{"formula": "Pd₃₃Se₄", "sg": "Amm2, #38", "xc": "r²SCAN+rVV10", "conventional cell volume (74 atoms) [Å³]": 1194}
{"formula": "AlGaSe₂Te", "sg": "R3m, #160", "xc": "PBE+D3(BJ)", "unit cell volume (hexagonal axes, Z = 3) [Å³]": 341.4, "volume per atom [Å³]": 22.76}
{"formula": "CaScTaN₃", "sg": "P3m1, #156", "xc": "r²SCAN+rVV10", "unit cell volume [Å³]": 70.92, "number of atoms in the cell": 6}
{"formula": "LiSbO₃", "sg": "R-3c, #167", "xc": "PET-OMat-S (machine-learned potential)", "cell volume V (hexagonal axes) [Å³]": 322.8, "number of formula units Z": 6, "volume per atom [Å³]": 10.76}